Crystal & Symmetry & Theory & 4p-projected local density of states at the Fermi level per eV per germanium atom \\
\hline
La2Ni4Sn3Ge & P-4m2 & DFT (r2SCAN) & 0.27 \\